Simulation summary

## tetragonal TiPdBi [I4/mmm]
r2SCAN meta-GGA results
absolute value of eQV_zz/h at the palladium nucleus: 16.1 MHz
highest Pd NQR frequency: 4.83 MHz
V_zz(Bi): -31.1 ×10²¹ V/m²
η_Q(Bi): 0.00
absolute value of eQV_zz/h at the bismuth nucleus: 317 MHz
highest Bi NQR frequency: 52.9 MHz

## orthorhombic Ca2InAlS5 [Cmc21]
r2SCAN meta-GGA results
absolute value of eQV_zz/h at the aluminum nucleus: 4.88 MHz
highest Al NQR frequency: 1.37 MHz

## tetragonal Ba2LaBiO6 [I4/m]
r2SCAN meta-GGA results
absolute value of eQV_zz/h at the lanthanum nucleus: 0.703 MHz
highest La NQR frequency: 0.151 MHz
V_zz(Bi): -0.115 ×10²¹ V/m²
η_Q(Bi): 0.00
absolute value of eQV_zz/h at the bismuth nucleus: 1.18 MHz
highest Bi NQR frequency: 0.196 MHz

## orthorhombic CaPd [Cmcm]
r2SCAN meta-GGA results
absolute value of eQV_zz/h at the palladium nucleus: 79.3 MHz
highest Pd NQR frequency: 22.2 MHz

## orthorhombic Zr2TiAg2 [Cmmm]
r2SCAN meta-GGA results
absolute value of eQV_zz/h at the titanium nucleus: 2.24 MHz
highest Ti NQR frequency: 0.461 MHz
V_zz(Ag): 1.35 ×10²¹ V/m²
η_Q(Ag): 0.35

## orthorhombic NaLa(CO3)2 [Pmc21]
r2SCAN meta-GGA results
absolute value of eQV_zz/h at the lanthanum nucleus: 6.35 MHz
highest La NQR frequency: 1.36 MHz

## rhombohedral BaCa2V2O8 [R-3m]
r2SCAN meta-GGA results
absolute value of eQV_zz/h at the calcium nucleus: 3.97 MHz
highest Ca NQR frequency: 0.851 MHz
V_zz(V): -1.78 ×10²¹ V/m²
η_Q(V): 0.00
absolute value of eQV_zz/h at the vanadium nucleus: 2.23 MHz
highest V NQR frequency: 0.478 MHz

## tetragonal V3Cr2Ga [P4/mmm]
r2SCAN meta-GGA results
absolute value of eQV_zz/h at the gallium nucleus: 18.0 MHz
highest Ga NQR frequency: 9.00 MHz

## monoclinic KLiCeSe3 [P21/m]
r²SCAN+rVV10 results
absolute value of eQV_zz/h at the lithium nucleus: 0.038 MHz
highest Li NQR frequency: 0.021 MHz
V_zz(Ce): 7.21 ×10²¹ V/m²
η_Q(Ce): 0.20

## orthorhombic VCoNi14 [Amm2]
r2SCAN meta-GGA results
absolute value of eQV_zz/h at the cobalt nucleus: 9.51 MHz
highest Co NQR frequency: 1.85 MHz

## monoclinic RbNaHfS3 [C2/c]
r²SCAN+rVV10 results
absolute value of eQV_zz/h at the sodium nucleus: 0.808 MHz
highest Na NQR frequency: 0.431 MHz
V_zz(Hf): -6.48 ×10²¹ V/m²
η_Q(Hf): 0.97
absolute value of eQV_zz/h at the hafnium nucleus: 528 MHz
highest Hf NQR frequency: 102 MHz

## orthorhombic CoNi14As [Amm2]
r2SCAN meta-GGA results
absolute value of eQV_zz/h at the arsenic nucleus: 7.18 MHz
highest As NQR frequency: 3.80 MHz

## Ba5P2OS [Cmc21]
r²SCAN+rVV10 results
absolute value of eQV_zz/h at the sulfur nucleus: 1.01 MHz
highest S NQR frequency: 0.518 MHz

## monoclinic Li2In(HPO4)(PO4) [P21]
r2SCAN meta-GGA results
absolute value of eQV_zz/h at the hydrogen nucleus: 0.119 MHz
highest H NQR frequency: 0.094 MHz

## tetragonal Nb2Ir9Cu [P4/mmm]
r2SCAN meta-GGA results
absolute value of eQV_zz/h at the copper nucleus: 2.86 MHz
highest Cu NQR frequency: 1.43 MHz

## Li4AlRuO6 [C2]
r2SCAN meta-GGA results
absolute value of eQV_zz/h at the ruthenium nucleus: 21.4 MHz
highest Ru NQR frequency: 6.27 MHz

## Sc2TiCo2 [C2/c]
r2SCAN meta-GGA results
absolute value of eQV_zz/h at the titanium nucleus: 22.9 MHz
highest Ti NQR frequency: 4.67 MHz
V_zz(Co): -1.76 ×10²¹ V/m²
η_Q(Co): 0.18
absolute value of eQV_zz/h at the cobalt nucleus: 17.9 MHz
highest Co NQR frequency: 3.83 MHz

## orthorhombic SrCaInN [Cmcm]
r2SCAN meta-GGA results
absolute value of eQV_zz/h at the calcium nucleus: 3.74 MHz
highest Ca NQR frequency: 0.783 MHz
V_zz(In): 18.9 ×10²¹ V/m²
η_Q(In): 0.35
absolute value of eQV_zz/h at the indium nucleus: 352 MHz
highest In NQR frequency: 58.1 MHz

## ZnNiO2 [R-3m]
r²SCAN+U results
absolute value of eQV_zz/h at the nickel nucleus: 0.281 MHz
highest Ni NQR frequency: 0.141 MHz
V_zz(O): -0.078 ×10²¹ V/m²
η_Q(O): 0.00
absolute value of eQV_zz/h at the oxygen nucleus: 0.048 MHz
highest O NQR frequency: 0.014 MHz

## ZnMn2O4 [I41/amd]
r²SCAN+U results
absolute value of eQV_zz/h at the manganese nucleus: 13.7 MHz
highest Mn NQR frequency: 4.01 MHz
V_zz(O): -3.62 ×10²¹ V/m²
η_Q(O): 0.57
absolute value of eQV_zz/h at the oxygen nucleus: 2.24 MHz
highest O NQR frequency: 0.637 MHz

## tetragonal Co2NiSi2 [P4/mbm]
r2SCAN meta-GGA results
absolute value of eQV_zz/h at the nickel nucleus: 15.2 MHz
highest Ni NQR frequency: 7.59 MHz
V_zz(Si): -2.34 ×10²¹ V/m²
η_Q(Si): 0.69

## trigonal TlVAsI6 [P312]
r²SCAN+U+rVV10 results
absolute value of eQV_zz/h at the iodine nucleus: 663 MHz
highest I NQR frequency: 178 MHz

## rhombohedral Ti2GeC [R-3m]
r2SCAN meta-GGA results
absolute value of eQV_zz/h at the germanium nucleus: 107 MHz
highest Ge NQR frequency: 17.8 MHz
V_zz(C): 0.11 ×10²¹ V/m²
η_Q(C): 0.00

## tetragonal TiNb2AuN [P4/mmm]
r2SCAN meta-GGA results
absolute value of eQV_zz/h at the niobium nucleus: 102 MHz
highest Nb NQR frequency: 16.5 MHz
V_zz(N): 0.69 ×10²¹ V/m²
η_Q(N): 0.00
absolute value of eQV_zz/h at the nitrogen nucleus: 0.343 MHz
highest N NQR frequency: 0.257 MHz